crystal, symmetry, case, functional, E_vac − E_CBM [eV], expt.
Li₂RaGeSe₄, #121, "(100) face, 3.5 Å film", N12-SX, 3.27, -
CdS, #160, "(112̄0) face, 8.2 Å film", HSE06 hybrid DFT, 3.91, CdS (P63mc): surface electron affinity 4.5 eV (n-type)
bonshtedtite (Na₃Fe(CO₃)(PO₄)), -, "(100) face, top layer O, then O and NaFeO₂, from the bulk band edges", HSE06 hybrid DFT, 1.20, -
GeSi₃, #122, "(110) face, 15.5 Å film, hydrogen-capped", TASK, 3.23, -
ZnIn2SnP4, I-42m, "(110) surface, ending in P over 2 In, from the bulk band edges", r2SCAN meta-GGA, 4.19, -
Ba₄AsP, #123, "(101) face, 8.8 Å film", r2SCAN+D3(BJ), 1.83, -
Ba₇In₂Se₆F₈, #12, "(100) face, top layer Se, then Se, BaIn, Ba, F, F and Se, from the bulk band edges", HSE06 hybrid DFT, 4.33, -
α-KYW₂O₈, -, "(221̄) face, top layer half a layer of O, then O, KWO, half a layer of O and YO, from the bulk band edges", r2SCAN meta-GGA, 3.81, -
LiNb₃O₈, #14, "(101̄) face, top layer 4 O, then Nb, from the bulk band edges", r2SCAN meta-GGA, 4.73, -
Cu₂InAlSeS₃, #1, "(100) face, top layer S, then In, from the bulk band edges", HSE06 hybrid DFT, 4.20, -
La5Si3O13, P63/m, "(10-11) surface, ending in half a plane of O over La, O, half a plane of O and LaSiO, from the bulk band edges", HSE06 hybrid DFT, 2.39, -
In₄As₃P, #25, "(001) face, top layer In, then AsP, from the bulk band edges", r2SCAN+rVV10, 4.20, -
C₈H₉CoNO₆, #2, "(100) face, top layer H (out of CH), then O, H, H, O, H, HN, O, CoH, C (out of CH) and HO, from the bulk band edges", r2SCAN+rVV10, 2.87, -
RuSi₄P₄, #1, "(101) face, top layer Si, then P, from the bulk band edges", r2SCAN meta-GGA, 3.76, -
K₂Pb(OH)₆, #148, "(0001) face, top layer 3 H, then 3 O, from the bulk band edges", HSE06 hybrid DFT, 2.53, -
MgGa₂TeSe₃, #1, "(001) face, top layer half a layer of Ga, then Te, from the bulk band edges", r2SCAN+rVV10, 3.50, -